Computed values

We ran DFT (r2SCAN) on GaPu$_3$S$_6$ in Cmc2$_1$, No. 36 and found that its volume of the unit cell (40 atoms) is 971.2 Å³. When MgNiPdZn in F-43m is calculated with DFT (r2SCAN), the volume of the unit cell (Z = 4) is 218.1 Å³. We ran DFT (r2SCAN) on SrZr$_3$CS$_5$ in Amm2, No. 38 and found that its volume of the unit cell (80 atoms) is 1630 Å³. When HgCd$_3$Pb$_2$ in R-3m, No. 166 is calculated with DFT (r2SCAN), the volume of the unit cell (hexagonal axes) is 457.2 Å³ and the number of formula units Z is 3. We ran SevenNet-l3i5 (machine-learned potential) on Sr2HfSnO6 in Fm-3m and found that its volume of the unit cell is 561.6 Å³ and its number of formula units Z is 4. When Ni2GeSi in Pmn21 is calculated with DFT (PBE), the volume of the unit cell is 103.8 Å³ and the number of formula units Z is 2. We ran PET-OMAD-S+D3(BJ) (machine-learned potential) on Rb3NbSe3Te in Cmc21 and found that its volume of the unit cell (32 atoms) is 1081 Å³. When SrI$_2$ in Pnma, No. 62 is calculated with PET-OMAD-S (machine-learned potential), the volume of the unit cell is 496.2 Å³ and the number of formula units Z is 4. We ran DFT (PBE) on B2NP in R3m and found that its volume of the unit cell (hexagonal axes) is 106.5 Å³ and its number of atoms in the cell is 12. When MoSn$_2$ in P6$_2$22, No. 180 is calculated with DFT (PBEsol), the volume of the unit cell (Z = 3) is 171.8 Å³. We ran WC on Se in C2/m, No. 12 and found that its volume of the unit cell (6 atoms) is 135.1 Å³ and its volume per atom is 22.51 Å³. We ran r2SCAN+rVV10 on Pt$_2$SSe in P-6m2, No. 187 and found that its volume of the unit cell is 69.87 Å³ and its number of atoms in the cell is 4. We ran DFT (r2SCAN) on Ra2BaI3F3 in P4/nmm and found that its volume of the unit cell is 552.6 Å³ and its number of formula units Z is 2. We ran LAK on Sc$_2$HfIn in P4/mmm, No. 123 and found that its volume of the unit cell (4 atoms) is 95.28 Å³. We ran PET-OMat (a learned potential that was trained on PBE), at its own relaxed structure and not DFT's on B2 CsI and found that its volume of the unit cell (2 atoms) is 102.0 Å³. We ran r2SCAN+rVV10 on Cs$_3$(NO$_3$)I$_2$ in P2$_1$/m, No. 11 and found that its volume of the unit cell (18 atoms) is 554.6 Å³ and its volume per atom is 30.81 Å³. We ran MACE-MPA-0 (machine-learned potential) on Mg$_3$HfZr$_2$N$_6$ in C2/m, No. 12 and found that its volume of the unit cell is 276.6 Å³ and its number of atoms in the cell is 24. When HfGeSi$_2$O$_8$ in Cmm2, No. 35 is calculated with SevenNet-0+D3(BJ) (machine-learned potential), the volume of the unit cell is 227.7 Å³ and the number of atoms in the cell is 24. When Bi$_6$VO$_{12}$ in R-3, No. 148 is calculated with DFT (r2SCAN), the volume of the unit cell (hexagonal axes) is 837.3 Å³ and the number of formula units Z is 3. We ran DFT (r2SCAN) on Zn$_3$PCl$_2$F in Pm, No. 6 and found that its volume of the unit cell (7 atoms) is 148.8 Å³. We ran PET-OMat-S (machine-learned potential) on FePtNi$_6$ in P4/mmm, No. 123 and found that its volume of the unit cell is 92.50 Å³, its number of formula units Z is 1 and its volume per atom is 11.56 Å³. When CsBiZr2O6 in P4/mmm is calculated with DFT (PBE), the volume of the unit cell (10 atoms) is 148.2 Å³ and the volume per atom is 14.82 Å³. We ran hybrid DFT (HSE06) on Ti2PtPdGa2 in P-6m2 and found that its volume of the unit cell is 90.60 Å³, its number of formula units Z is 1 and its volume per atom is 15.10 Å³. We ran DFT (r2SCAN) on Hf3InB4Bi in P3m1 and found that its volume of the unit cell is 135.3 Å³ and its number of atoms in the cell is 9.